Within r²SCAN, Ba$_{6}$IrIn$_{2}$ (#14) is found to have a logarithmic volume derivative of the magnetic moment of 0.58 and a K of 14.8 GPa.

K$_{2}$Cu$_{3}$Ge$_{5}$O$_{14}$ (#2) was studied in r²SCAN, where its logarithmic volume derivative of the magnetic moment equals 0.00 and its K equals 54.3 GPa.

Within r²SCAN, Ti$_{4}$AgIn$_{3}$ (#139) is found to have a logarithmic volume derivative of the magnetic moment of 0.88 and a K of 102 GPa.

Within r2SCAN+rVV10, Mn$_{3}$TeS$_{8}$ (#166) is found to have a logarithmic volume derivative of the magnetic moment of 0.20 and a K of 30.7 GPa.

Ca$_{2}$TiWO$_{6}$ (#14) was studied in r2SCAN+U, where its logarithmic volume derivative of the magnetic moment equals 0.26 and its K equals 187 GPa.

Within r²SCAN, dititanium nitride (Ti$_{2}$N) (#164) is found to have a logarithmic volume derivative of the magnetic moment of -0.13 and a K of 184 GPa.

HfCo$_{5}$ (#216) was studied in r²SCAN, where its logarithmic volume derivative of the magnetic moment equals 0.82 and its K equals 182 GPa.

Within r²SCAN, Ta$_{2}$Mn$_{3}$Sn (#194) is found to have a logarithmic volume derivative of the magnetic moment of 1.49 and a K of 133 GPa.